Calculated properties

Formula & Symmetry & Functional & Magnitude of C$_{Q}$(Cl) [MHz] & Highest-frequency Cl NQR line [MHz] \\
\hline
C8H24Cl2CuN4O8 & P-1 & r2SCAN+rVV10 & 1.04 & 0.597 \\